Calculations on C8H8Cl4N4Pt (#64) with r2SCAN+rVV10 yield a first-neighbor distance r(C–H) of 1.08 Å, a first-neighbor distance r(C–N) of 1.33 Å, a first-neighbor distance r(Pt–N) of 2.04 Å and a first-neighbor distance r(Pt–Cl) of 2.33 Å.
With r²SCAN, we obtain for Ba9Sn3N2 (P-3m1) an avg. Bader vol. (Ba) of 32.0 Å³, an avg. Bader vol. (Sn) of 62.6 Å³ and an avg. Bader vol. (N) of 18.0 Å³.
Calculations on Co8Si (I4/mmm) with r²SCAN yield a d_NN(Co–Co) of 2.44 Å and a first-neighbor distance r(Co–Si) of 2.50 Å.
With HSE06, as a correction to r2SCAN+U, we obtain for the (0 1 0) facet of La2NiHfO6 (lanthanum nickel hafnium oxide) (#14) (against: GaAs) (remark: about 1.1 eV less on a face of like energy) a surface ionization energy I from DFT-HSE06 of 6.52 eV and a surface electron affinity (EA) from the HSE06 hybrid functional of 1.00 eV.
Calculations on As4O2S3Se (#8) with rev-vdW-DF2 (remark: doubtful: the cell and its end members may not have kept one structure) yield a mixing enthalpy with respect to C2/m As2OS2 and C2/m As2OSe2 of 5.740 meV/atom.
With r²SCAN, we obtain for Y2Co2Si (C2/c) a net magnetic moment μ of 0.00 μB per atom.
Calculations on Mn2AlCr3Se8 (manganese aluminum chromium selenide) (#166) with r2SCAN shifted to the HSE06 gap yield a refractive index in the long-wavelength limit of 2.89, a high-frequency dielectric constant ε_∞ of 8.34, a refractive index n (λ = 589 nm) of 3.62, a long-wavelength birefringence of 0.011, a birefringence Δn at 589 nm of 0.008 and an optical absorption edge at 1 μm⁻¹ (direct transitions only) of 1.93 eV.
With PBEsol+DMFT, we obtain for TiCo4Pt (F-43m) (-0.5% biaxial strain in the (111) plane) a calculated energy gap of 0.00 eV.
With r²SCAN, we obtain for the Zr-Ni-Cu-Al compound ZrNiCuAl (#216) an enthalpy of formation of -0.52 eV atom⁻¹.
Calculations on the Ta-Au-Zn compound Ta2AuZn (#123) with PET-OMat-S (machine-learned potential) yield a lowest q = 0 optical phonon frequency ν_opt (minus sign if imaginary) of 80.48 cm^-1.
Calculations on Al4Ga2P3Sb3 (#115) with GGA-PBEsol yield a directionally averaged hole effective mass (harmonic mean) of 0.178 m0.
Calculations on Sr2CdBiAs (Cmc21) with r2SCAN+rVV10 yield a net magnetic moment μ of 0.00 μB per atom.
Calculations on MnIrAl4 (Pmmm) with r²SCAN yield a shear modulus of 97 GPa and a modulus of elasticity of 235 GPa.
Calculations on Cd2GaGe2In3N8 (#1) with r²SCAN yield a mean atomic volume of 13.8 Å^3/atom.
With r²SCAN, we obtain for neutral B at an interstitial site (B_{i}) in PtAgBi2O6 (platinum silver bismuth oxide) (#146) (simulation box of 30 atoms) a N(E) within ~0.4 eV of E_F of 0.010 states/eV per atom.
With HSE, we obtain for mawsonite (Cu6Fe2S8Sn) a calculated smallest valence-to-conduction band separation at the same k-point of 1.20 eV.